DFT results

We ran r²SCAN+U shifted to the HSE06 gap on MgInVO$_4$ in C2/m and found that its onset of direct absorption at 1 per μm is 3.10 eV, its theoretical onset above band gap is 0.11 eV, its onset of direct absorption at 10 per μm is 3.16 eV, its direct absorption at 589 nm is 0.00 per μm and its efficiency of an ideal solar cell 0.5 μm thick by direct absorption is 2.6 %.
We ran r²SCAN shifted to the HSE06 gap+SOC on monoclinic I6K2RbTl3 in C2/m, no. 12 and found that its onset of direct absorption at 1 per μm is 3.45 eV, its theoretical onset above band gap is 0.09 eV, its onset of direct absorption at 10 per μm is 3.87 eV, its direct absorption at 589 nm is 0.00 per μm and its efficiency of an ideal solar cell 0.5 μm thick by direct absorption is 1.5 %.